Calculated properties

With DFT-r2SCAN, we obtain for monoclinic Ca2Cu2Al3 (space group C2/m, #12) an unscreened Drude plasma energy of 4.70 eV, a minimum unscreened plasma energy over polarizations of 4.05 eV, a lowest bulk plasmon energy of 12.99 eV, a −ε′/ε″ (633 nm) of 0.33, a solar energy absorption of an opaque layer of 39 % and a visible light transmission (VLT) through a 10 nm film of 27 %.
With DD-RSH-CAM with spin-orbit coupling, we obtain for SrPb4Te5 (space group I4/m) a calculated Eg^dir − Eg (DD-RSH-CAM) of 0.04 eV.
With DFT-r2SCAN, we obtain for rhombohedral CaAl2As2O7 (space group R32, #155) a second-order elastic constant C11 of 154 GPa, a second-order elastic constant C12 of 74.6 GPa, a second-order elastic constant C13 of 30.1 GPa, a second-order elastic constant C33 of 120 GPa, a second-order elastic constant C44 of 16.1 GPa and a second-order elastic constant C14 of 4.2 GPa.
Calculations on monoclinic Co2Zn3Sb4 (space group P21, #4) with r2SCAN+rVV10 yield a calculated density of 8.10 g cm⁻³, an E_hull (compound itself excluded from the hull) of 77 meV/atom, a cohesive energy of 2.95 eV per atom and a D(EF) of 0.15 per eV per atom.